compound  space group  functional  result
Mg₃MnNi₂  Fd-3m  r2SCAN meta-GGA  energy of antiparallel relative to parallel spins with identical cell and atomic positions 11.8 meV per magnetic atom; change in ferromagnetic stabilization energy per 1% increase in volume -0.27 meV per magnetic atom; volume change on going from antiparallel to parallel spin order -0.06 %; local moment size ratio m_FM/m_AFM 1.07
Ca₄LiMnO₁₂Os₂  P2₁/c  r2SCAN+U  energy of antiparallel relative to parallel spins with identical cell and atomic positions -31.2 meV per magnetic atom; change in ferromagnetic stabilization energy per 1% increase in volume 1.06 meV per magnetic atom; volume change on going from antiparallel to parallel spin order 0.19 %; local moment size ratio m_FM/m_AFM 1.03
beta-Cl₃Tc  -  r2SCAN+rVV10  energy of antiparallel relative to parallel spins with identical cell and atomic positions -0.6 meV per magnetic atom; change in ferromagnetic stabilization energy per 1% increase in volume 0.01 meV per magnetic atom; local moment size ratio m_FM/m_AFM 1.00; volume change on going from antiparallel to parallel spin order 0.00 %
Co₂MnSc  P3m1  r2SCAN meta-GGA  energy of antiparallel relative to parallel spins with identical cell and atomic positions 26.7 meV per magnetic atom; change in ferromagnetic stabilization energy per 1% increase in volume -0.03 meV per magnetic atom; local moment size ratio m_FM/m_AFM 1.05; volume change on going from antiparallel to parallel spin order -0.03 %